First-principles data

At the HSE06 hybrid DFT level, C12H14N2O3S [P-1] shows a calculated Eg^dir of 4.20 eV and a calculated fundamental gap including spin–orbit effects of 4.20 eV.